r2SCAN+rVV10 with HSE06 band edges predicts that Pa$\bar{3}$ RuTe$_{2}$(110) contacted by Fm$\bar{3}$m Al(100), coincidence cell 3 (remark: this method failed a lab check: a barrier's change between two metals on one substrate) has an n-type barrier height of -0.357 eV and a p-type barrier height of 1.06 eV.

r2SCAN+rVV10 with HSE06 band edges predicts that monolayer SnSe on TaC(100) (remark: the sheet didn't stay whole; this method failed a lab check: a barrier's change between two contacts, against spectra) has an n-type barrier height of 0.341 eV and a p-type barrier height of 1.204 eV.

r2SCAN with HSE06 band edges gives Ta2Si on Si(001), with segregated Er (remark: this method failed its lab check; 4f levels left out) an n-type barrier height of 0.22 eV and a p-type barrier height of 0.90 eV.

r2SCAN+rVV10 with HSE06 band edges gives Fddd TiGe2(111) on Pnma Ca2Sn(100) (remark: this method failed a lab check: a barrier's change between two metals on one substrate) an n-type barrier height of 0.37 eV and a p-type barrier height of 0.01 eV.

r2SCAN with HSE06 band edges predicts that GaN(000$\bar{1}$) covered by Gd$_{5}$Si$_{3}$ (remark: this method failed its lab check; 4f levels left out) has an n-type barrier height of 1.05 eV and a p-type barrier height of 2.10 eV.

r2SCAN with HSE06 band edges predicts that CdZnTe$_{2}$(001) covered by Er (remark: this method failed a lab check: a barrier's change between two contacts on one III–V crystal; this method failed a lab check: a barrier's change between two nitrides or other such compounds on Si or Ge; 4f levels left out) has an n-type barrier height of 0.28 eV and a p-type barrier height of 1.20 eV.

r2SCAN with HSE06 band edges predicts that ErSb on SiGe(110) (remark: this method failed its lab check; 4f levels left out) has an n-type barrier height of 0.95 eV and a p-type barrier height of 0.08 eV.

r2SCAN+rVV10 with HSE06 band edges predicts that P-3m1 ZrTe2(0001) on Fm-3m LiBr(100) (remark: this method failed a lab check: a barrier's change between two metals on one substrate) has an n-type barrier height of 3.82 eV and a p-type barrier height of 2.31 eV.

r2SCAN+rVV10 with HSE06 band edges gives P$\bar{3}$1m SrSb$_{2}$O$_{6}$(10$\bar{1}$2) contacted by C2/m Ta$_{2}$Te$_{3}$(20$\bar{1}$) (remark: this method failed a lab check: a barrier's change between two metals on one substrate) an n-type barrier height of 1.53 eV and a p-type barrier height of 3.32 eV.

r2SCAN with hybrid band edges predicts that a-Si$_{0.6}$Nb$_{0.4}$O$_{2.2}$/4H-SiC (remark: a learned potential made the glass; this method failed a lab check: barrier for electrons) has a conduction-band offset (Si$_{0.6}$Nb$_{0.4}$O$_{2.2}$ minus 4H-SiC) of 0.593 eV.

r2SCAN+rVV10 with HSE06 band edges predicts that Pm-3n W(111) on P-6m2 InSe(0001) (remark: this method failed a lab check: a barrier's change between two metals on one substrate) has an n-type barrier height of 0.69 eV and a p-type barrier height of 0.42 eV.

r2SCAN with HSE06 band edges predicts that Ga$_{2}$AsSb(001) covered by Cr (remark: this method failed a lab check: a barrier's change between two contacts on one III–V crystal; this method failed a lab check: a barrier's change between two nitrides or other such compounds on Si or Ge) has an n-type barrier height of 0.151 eV and a p-type barrier height of 0.260 eV.

r2SCAN+rVV10 with HSE06 band edges predicts that I4/mmm OsAl$_{2}$(001) contacted by Pnnm CrB$_{4}$(100) (remark: this method failed a lab check: a barrier's change between two metals on one substrate) has an n-type barrier height of 0.53 eV and a p-type barrier height of 0.50 eV.

r2SCAN+rVV10 with HSE06 band edges predicts that Fd$\bar{3}$m La$_{2}$Hf$_{2}$O$_{7}$(110) contacted by Pnnm Ti$_{2}$Se(100) (remark: this method failed a lab check: a barrier's change between two metals on one substrate) has an n-type barrier height of 1.96 eV and a p-type barrier height of 3.95 eV.

r2SCAN+rVV10 with HSE06 band edges gives Pd(111) bonded to C(111) (diamond type) an n-type barrier height of 3.78 eV.

r2SCAN with HSE06 band edges gives BP(110) covered by Mo (remark: this method failed a lab check: a barrier's change between two contacts on one III–V crystal; this method failed a lab check: a barrier's change between two nitrides or other such compounds on Si or Ge) an n-type barrier height of 1.02 eV and a p-type barrier height of 0.93 eV.

r2SCAN with HSE06 band edges gives Au3Zn on 3C-SiC(110) (remark: this method failed its lab check) an n-type barrier height of 0.85 eV and a p-type barrier height of 1.37 eV.

r2SCAN with HSE06 band edges predicts that Si(001) covered by Ta$_{5}$Si$_{3}$, with interfacial Al (remark: this method failed its lab check) has an n-type barrier height of 0.45 eV and a p-type barrier height of 0.67 eV.

r2SCAN with HSE06 band edges gives GaN(0001) covered by IrSn$_{2}$ (remark: this method failed its lab check) an n-type barrier height of 0.72 eV and a p-type barrier height of 2.43 eV.

r2SCAN with HSE06 band edges gives Si(001) covered by Lu$_{3}$Si$_{5}$, with interfacial Sn (remark: this method failed its lab check) an n-type barrier height of 0.07 eV and a p-type barrier height of 1.05 eV.

r2SCAN+rVV10 with HSE06 band edges predicts that Cm AlGa$_{3}$N$_{4}$(010) [wurtzite (11-20)] contacted by Fm$\bar{3}$m Al(100), coincidence cell 2 (remark: this method failed a lab check: a barrier's change between two metals on one substrate) has an n-type barrier height of 1.17 eV and a p-type barrier height of 2.56 eV.

r2SCAN+rVV10 with HSE06 band edges gives Fd$\bar{3}$m C(111) contacted by P6$_{3}$/mmc Ti(0001) (remark: this method failed a lab check: a barrier's change between two metals on one substrate) an n-type barrier height of 4.20 eV and a p-type barrier height of 1.10 eV.

Experiment gives Pt on HfO2 a Schottky barrier for electrons of 3.3 eV (film, from band gap minus valence band offset, XPS) and a Schottky barrier for holes of 2.8 eV (film, valence band top relative to Pt Fermi level, XPS). r2SCAN+rVV10 with HSE06 band edges gives Fm$\bar{3}$m HfO$_{2}$(111) contacted by Fm$\bar{3}$m Pt(111) (remark: this method failed a lab check: a barrier's change between two metals on one substrate) an n-type barrier height of 2.81 eV and a p-type barrier height of 2.62 eV.

r2SCAN+rVV10 with HSE06 band edges gives P6$_{3}$/mmc BN(0001) contacted by Fm$\bar{3}$m VN(100) (remark: this method failed a lab check: a barrier's change between two metals on one substrate) an n-type barrier height of 2.20 eV and a p-type barrier height of 3.32 eV.